When rubidium hexaiodoplatinate [I4/m] is calculated with r2SCAN+rVV10, the volume of the unit cell (Z = 2) is 693.5 Å³.
We ran GGA-PBE on GdScS3 [Pnma] and found that its cell volume (Z = 4) is 433.8 Å³ and its volume per atom is 21.69 Å³.
When SrGe(BO3)2 [R-3] is calculated with GGA-PBE, the unit cell volume (hexagonal axes, 30 atoms) is 335.7 Å³ and the volume per atom is 11.19 Å³.
We ran DFT-LDA on MgZn₃Se₂Te₂ [P3m1] and found that its unit cell volume is 202.5 Å³ and its number of atoms in the cell is 8.